bixbyite In2O3 [Ia-3]
functional: r²SCAN
static relative permittivity: 10.5

Gd4Hf3O12 [P-1]
functional: r²SCAN and HSE06
static relative permittivity: 18.9

BaF6Pb2 [Immm], at 5 GPa
functional: r²SCAN
static relative permittivity: 16.8

In4O12Sn3 [P-1]
functional: r²SCAN
static relative permittivity: 16.8

ZnSc2SeS3 [Cm]
functional: r²SCAN
static relative permittivity: 8.7

beta-Cl4Re
functional: r²SCAN+rVV10 and HSE06
static relative permittivity: 5.7

Cd2SSe2TeZn2 [P1]
functional: GGA-PBEsol
remark: doubtful
static relative permittivity: 11.2

ordered WTe0.5Se1.5 [P3m1]
functional: r²SCAN and r²SCAN+rVV10
static relative permittivity: 12.9

BaAlF5 [P212121]
functional: r²SCAN
static relative permittivity: 8.3

AcNaSe2Sr2Te2 [P2/m], +3% uniaxial strain along [010]
functional: GGA-PBEsol
remark: doubtful
static relative permittivity: 15.4